Calculated properties

Compound, Space group, Case, Functional, Remark, Result, experiment
tetragonal calcium vanadium oxide (Ca₆VO₈), "I4/mmm, #139", -, r2SCAN+U, -, electron DOS effective mass 3.8 m_e; effective density of states for electrons at T = 300 K 1.8e+20 cm⁻³; spacing of the two lowest conduction bands in the spin channel of the CBM 0.01 eV; ΔE from CBM to opposite-spin CBM 0.65 eV; mh 4.1 m_e; density of states effective mass of holes 2.4 m_e, -
BaRe2O8, P-3m1, -, r2SCAN+rVV10 shifted to the HSE06 gap, -, "E_onset (direct absorption, α = 1/μm) 5.48 eV; computed absorption onset relative to the band gap 0.01 eV; E_onset (direct absorption, α = 10/μm) 5.65 eV; α_dir(589 nm) 0.00 per μm; ideal solar conversion efficiency of a 0.5 micron thick PV cell without phonon-assisted absorption 0.0 %", -
hexagonal nickel oxide (NiO₂), "P6₃/mmc, #194", -, r2SCAN+U+rVV10, -, hole effective mass in the ab plane 2.2 m_e; mh* (∥ c) 2.0 m_e, -
Er2Au2Sn, P42/mnm, -, r2SCAN, -, shear modulus 40.9 GPa; elastic modulus 107 GPa; transverse contraction ratio 0.31; ρ_calc 12.5 g/cc; bulk modulus 92.2 GPa; universal anisotropy index A^U 0.34, -
orthorhombic magnesium hafnium boride (MgHfB₄), "Immm, #71", -, r2SCAN, -, bulk elastic modulus 204 GPa, -
CdGd3O, R-3m, -2% uniaxial strain along [0001], HISS, -, maximum site-projected spin moment 7.075 Bohr magnetons, -
chalcopyrite In₀.₅Ga₀.₅P, -, -, r2SCAN, -, Fröhlich polaron constant α of conduction electrons 0.127; electron-polaron binding energy Eb 5.6 meV; electron polaron mass 0.11 m_e; hole Fröhlich coupling constant 0.278; hole-polaron binding energy Eb 12 meV; polaron mass for holes 0.46 m_e, -
monoclinic GdV(PO₄)₂, "C2, #5", calculated at 300 K, r2SCAN+U, -, κL along a in a single 100 nm grain 2.1 W/m·K; b-axis lattice thermal conductivity of a single 100 nm grain 3.2 W/m·K; κL ∥ c (within one 100 nm grain) 2.1 W/m·K, -
monoclinic Ba₂Sc₂(B₂O₅)(BO₃)₂, "C2/c, #15", "Ba on the Sc site (Ba_Sc), 4a (0, 0, 0)", DD-RSH-CAM, further charges may be stable, acceptor ionization energy (-/0) 1.93 eV; (-/0) charge transition level below the CBM 5.72 eV, -
monoclinic rubidium calcium zinc selenide (Rb₂CaZn₂Se₄), "C2/m, #12", -, r2SCAN+D4, -, atomic volume 27.8 Å^3/atom, -
Zn2GeS4, I-42m, -, perturbation theory (r2SCAN), -, high-frequency dielectric constant ε∞ used in the AMSET calculation 5.4, -
rock-salt TiN, Fm-3m, -, r2SCAN, -, C11 621 GPa; C12 136 GPa; C44 179 GPa, "C11 = 631 GPa (cubic), C12 = 165 GPa (cubic), C44 = 163 GPa (cubic)"
Ca2Mg3Pd, R-3m, -, r2SCAN, -, unscreened plasma energy of the conduction electrons 5.22 eV; minimum Drude plasma frequency over polarization directions 5.05 eV; position of the lowest plasmon resonance 10.28 eV; plasmonic quality factor −ε1/ε2 at 633 nm 2.0; solar absorptance αs (opaque) 22 %; visible light transmission (VLT) through a 10 nm film 51 %, -
Al4P2AsSb, Amm2, -, r2SCAN, -, "frequency of the lowest Γ-point optical mode (negative values denote imaginary frequencies) 64.71 cm⁻¹; directionally averaged lattice thermal conductivity κL at 300 K 41.13 W/m·K; mean phonon thermal conductivity κph at 300 K, excluding phonon-isotope scattering 41.91 W/m·K", -
In2Ga4Sn3, C2/m, -, r2SCAN, -, C46 -6.7 GPa, -
trigonal Mg-Pd-Cd compound Mg₃Pd₄Cd₂, "P3̄m1, #164", with the lattice vectors of Mg₃Pd₄In₂, MACE-MPA-0 (machine-learned potential), -, c44 22.19 GPa; Poisson's ratio (Voigt–Reuss–Hill average) 0.374; polycrystalline longitudinal sound velocity 3.764 km/s; polycrystalline transverse sound velocity 1.686 km/s; Debye temperature from elastic constants 218.1 K, -